Compound & Space group & Method & Unit cell volume (Z = 4) [Å³] \\
\hline
rock-salt cesium fluoride & #225 & PBEsol & 211.8 \\